{"compound": "WVS4", "space_group": "Cmm2", "system": "on the lattice of WMoS4", "method": "r2SCAN+D3(BJ)", "DOS near E_F (about ±0.2 eV) [states/eV per atom]": 0.434}
{"compound": "AlGaSnI6", "space_group": "R3", "method": "PBE0", "remark": "doubtful: it includes the strain energy of another functional's geometry", "ΔE_mix vs. R3 Ga2SnI6 and R3 Al2SnI6 [meV per atom]": -13.64}
{"compound": "BeZnSn2As4", "space_group": "I-4", "system": "at 300 K", "method": "r²SCAN", "cubic force at classical thermal amplitudes (% of harmonic)": 17, "4ph percentage of the scattering rate of heat-carrying modes": 10, "off-diagonal contribution to lattice thermal conductivity in percent": 0.00}
{"compound": "FeNb2O6", "space_group": "P42/mnm", "method": "r2SCAN+U", "θ_CW [K]": -6.1}
{"compound": "BaMgPd", "space_group": "P4/nmm", "method": "r²SCAN", "principal EFG component V_zz at the Ba site [×10²¹ V/m²]": 2.20, "electric field gradient asymmetry η at the barium nucleus": 0.00, "absolute value of the nuclear quadrupole coupling constant of barium [MHz]": 12.6, "highest pure quadrupole resonance frequency of barium [MHz]": 6.28, "principal EFG component V_zz at the Mg site [×10²¹ V/m²]": 0.47, "electric field gradient asymmetry η at the magnesium nucleus": 0.00}
{"compound": "MgMnP4O12", "space_group": "C2/c", "system": "at 300 K", "method": "r2SCAN+U", "wavenumber below which modes carry 50% of the heat in a polycrystal with 100 nm grains [cm-1]": 64, "wavenumber below which modes carry 90% of the heat in a polycrystal with 100 nm grains [cm-1]": 295}
{"compound": "FeCo2", "space_group": "Cmcm", "method": "r²SCAN", "mean Bader atomic volume of iron [Å3]": 10.9, "mean Bader atomic volume of cobalt [Å3]": 11.4}
{"compound": "BiTeBr on Sb2Te3", "method": "r2SCAN+rVV10", "remark": "unreliable, as it has next to no gap", "areal binding energy [meV/Å²]": 11.4, "interlayer distance [Å]": 3.53, "interlayer dipole step [eV]": 0.0841}